{"compound": "baddeleyite-type HfO2", "system": "Li–Ba defect pair (Li_i–Ba_Hf)", "method": "HSE06", "remark": "the host may rearrange around Ba_Hf(0)", "complex binding energy for neutral defects (positive if bound) [eV]": 4.35}
{"compound": "InGaZnO4", "space_group": "P2/m", "system": "N on O's site next to Zn on Ga's site, an ordered alloy", "method": "HSE06", "remark": "the host may rearrange around N_O–Zn_Ga(+2)", "complex binding energy for Fermi energy at mid-gap (positive if bound) [eV]": 0.02}